[DFT (r2SCAN)] Ti4WC5 in R-3m: unit cell volume (hexagonal axes) = 304.8 Å³, number of atoms in the cell = 30
[PET-OMat-S (machine-learned potential)] Ir2Ti4Si3Ge in Amm2, No. 38: conventional cell volume = 300.5 Å³, number of formula units Z = 2
[DFT (PBE)] ZnHgS2 in P63mc, No. 186: unit cell volume = 373.7 Å³, number of formula units Z = 4, volume per atom = 23.36 Å³
[DFT (r2SCAN)] rhombohedral YOF in R-3m, No. 166: unit cell volume (hexagonal axes) = 236.0 Å³, number of atoms in the cell = 18, volume per atom = 13.11 Å³